Au(111) contact to single-layer Sb2Te3
functional: r2SCAN+rVV10
unrelaxed work of separation: 0.763 J/m²
spacing: 2.71 Å
work function of the contact: 5.35 eV
change of vacuum level on adding the sheet: -0.925 eV

AgIn5 in P4/mmm
functional: HSE06 hybrid DFT
remark: without LO-TO splitting
highest zone-center phonon frequency: 111 cm⁻¹

theta-tantalum nitride, N 1s level
functional: HSE06 hybrid DFT
remark: The crystal has few states at the Fermi level, so the lifted electron may raise that level in the supercell, and the energy with it. In r2SCAN such crystals' lines lay up to 0.8 eV above those with the electron taken out
binding energy from the Fermi level: 397.82 eV

zircon-type thorium germanate
functional: r2SCAN meta-GGA
elongation of the equilibrium shape: 1.56
flatness of the equilibrium shape: 1
share of the equilibrium shape on its main form of face: 58 %
mean surface energy of the equilibrium shape: 1.035 J/m²
formation energy of a 5 nm particle: -2.877 eV per atom
sphericity of the equilibrium shape: 0.86

arsenic trioxide in P21/c
functional: r2SCAN+rVV10
calculated layer band gap: 4.38 eV
calculated layer least direct gap: 4.41 eV

Zr2Sb in I4/mmm
functional: r2SCAN meta-GGA
states at Fermi level with spin-orbit coupling: 0.63 per eV per atom

hexagonal La2O3 in P-3m1, Sr on La's site next to Y on La's site
functional: PBE0
transition level above valence band (0/-1): 1.03 eV

Ca3Pt2In in Immm
functional: r2SCAN meta-GGA
plasma frequency: 4.34 eV
rms Fermi velocity: 5.37 ×10⁵ m/s
resistivity times mean free path: 15.3 ×10⁻¹⁶ Ω m²
lowest plasma frequency: 3.53 eV
highest plasma frequency: 5.15 eV
resistivity times mean free path along best axis: 11.6 ×10⁻¹⁶ Ω m²

HoN(100)/CaIr2P2(10-10) heterostructure
functional: r2SCAN+rVV10 with HSE06 band edges
remark: 4f levels left out
valence offset (film less substrate): -0.71 eV
conduction offset (film less substrate): -0.56 eV

Sc2Mo3Ge4 in Pnma, (001) facet, outermost layer 2 Sc, subsurface Mo2Ge
functional: r2SCAN meta-GGA
outer atoms move out from slab middle (Sc): -0.12 Å

KCaCrBr6 in P-31c
functional: r2SCAN+U+rVV10
volume: 32.3 Å³ per atom

Ca2Ge in Pnma, B on Ge's site
functional: r2SCAN with HSE06 band edges
zero phonon line (electron capture at charge 0): 0.40 eV
relaxation energy (electron capture at charge 0): 0.18 eV
mean phonon energy (electron capture at charge 0): 23 meV
lower bound on the Huang Rhys factor (electron capture at charge 0): 7.9
classical barrier to nonradiative capture (electron capture at charge 0): 0.07 eV

MgCdTeSe in R3m
functional: HSE06 hybrid DFT
calculated least direct gap: 1.83 eV

Pd3Pt4Cu2 in C2/m
functional: r2SCAN meta-GGA
resistivity times mean free path along worst axis: 13.5 ×10⁻¹⁶ Ω m²
spin polarisation of current: 1 %

CuPd(110)/Sr-terminated SrVO3(001)
functional: r2SCAN+rVV10
work of separation: 1.30 J/m²
work of adhesion (at most twice the metal's surface energy): 1.30 J/m²
contact angle: 109 degrees
spacing: 2.93 Å

nickel monocarbide in P-3m1
functional: r2SCAN+rVV10
density: 6.24 g/cm³
energy above competing phases: 41 meV/atom
cohesive energy: 6.27 eV/atom
states at Fermi level: 0.56 per eV per atom